First-principles data

When RhCrGeO6 (No. 102) (temperature: 300 K) is calculated with r2SCAN+U, the κ_ph is 35 W/(m K), the lattice thermal conductivity without isotope scattering is 35 W/(m K), the lattice thermal conductivity of a polycrystal with 100 nm grains is 17 W/(m K), the lattice component of thermal diffusivity is 12 mm²/s, the constant-volume heat capacity is 2.98 MJ/(m³ K) and the anharmonic phonon line width in % of frequency (heat-capacity-weighted average) is 0.75. When wurtzite indium antimonide (temperature: 600 K) is calculated with r2SCAN+rVV10, the κ_ph is 4.5 W/(m K), the lattice thermal conductivity without isotope scattering is 4.5 W/(m K), the lattice thermal conductivity of a polycrystal with 100 nm grains is 2.6 W/(m K), the lattice component of thermal diffusivity is 3.8 mm²/s, the constant-volume heat capacity is 1.19 MJ/(m³ K) and the anharmonic phonon line width in % of frequency (heat-capacity-weighted average) is 2.9. When MoInO4 (No. 15) (temperature: 300 K) is calculated with r2SCAN+U, the lattice contribution to the thermal conductivity parallel to a is 6.5 W/(m K), the lattice thermal conductivity along the b axis is 2.9 W/(m K) and the lattice thermal conductivity κ_l in the c direction is 6.6 W/(m K). When V5Te4 (C2/m) (at 300 K) is calculated with DFT-r2SCAN, the κ_ph is 6.7 W/(m K), the lattice thermal conductivity without isotope scattering is 6.8 W/(m K), the lattice thermal conductivity of a polycrystal with 100 nm grains is 3.9 W/(m K), the lattice component of thermal diffusivity is 3.8 mm²/s, the constant-volume heat capacity is 1.78 MJ/(m³ K) and the anharmonic phonon line width in % of frequency (heat-capacity-weighted average) is 0.76. When Rb6Si2O7 (P21/c) (at 300 K) is calculated with DFT-r2SCAN, the κ_ph is 0.71 W/(m K), the lattice thermal conductivity without isotope scattering is 0.71 W/(m K), the lattice thermal conductivity of a polycrystal with 100 nm grains is 0.64 W/(m K), the lattice component of thermal diffusivity is 0.41 mm²/s and the constant-volume heat capacity is 1.74 MJ/(m³ K). When NiP2S6 (C2) (at 300 K) is calculated with r2SCAN+rVV10, the κ_ph is 8.6 W/(m K), the lattice thermal conductivity without isotope scattering is 8.6 W/(m K), the lattice thermal conductivity of a polycrystal with 100 nm grains is 4.8 W/(m K), the lattice component of thermal diffusivity is 4.9 mm²/s, the constant-volume heat capacity is 1.74 MJ/(m³ K) and the anharmonic phonon line width in % of frequency (heat-capacity-weighted average) is 0.87. We ran r2SCAN+rVV10 on SnAgLaSe3 (No. 11) (temperature: 300 K) and found that its lattice contribution to the thermal conductivity parallel to a is 0.67 W/(m K), its lattice thermal conductivity along the b axis is 1.0 W/(m K) and its lattice thermal conductivity κ_l in the c direction is 0.78 W/(m K). We ran r2SCAN+rVV10 on YCuMnTe3 (Cmcm) (at 300 K) and found that its lattice contribution to the thermal conductivity parallel to a is 3.0 W/(m K), its lattice thermal conductivity along the b axis is 0.58 W/(m K) and its lattice thermal conductivity κ_l in the c direction is 1.5 W/(m K).